When Al2VF9 [P-3m1] is calculated with r2SCAN+U (remark: the magnetic order is undecided), the total magnetic moment per formula unit is 2.00 μB.
We ran r2SCAN on the scandium iridium phosphide Sc2Ir6P [Fm-3m, #225] and found that its total spin moment per formula unit is 0.00 μB.
When the Th-Os-Ir-Sn compound Th3OsIr2Sn3 [P-62m, #189] is calculated with PBEsol, the total magnetic moment is 0.00 μB/formula unit.
When NaHf2O3(BO3) [P21/c, #14] is calculated with r2SCAN, the total magnetic moment is 0.00 μB/formula unit.
When the nickel scandium oxide Ni3Sc2O6 [C2/m, #12] is calculated with r2SCAN+U, the magnetic moment per formula unit is 0.00 μB.
When the calcium yttrium phosphide Ca2YP [Ibam, #72] is calculated with r2SCAN, the net moment is 0.26 μB/formula unit.
When CeNi(BO3)2 [R-3, #148] is calculated with r2SCAN+U, the magnetic moment per formula unit is 0.00 μB.
We ran r2SCAN+U on the calcium chromium molybdenum oxide CaCrMoO4 [Imma, #74] (remark: the magnetic order is undecided) and found that its magnetic moment is 0.00 μB per formula unit.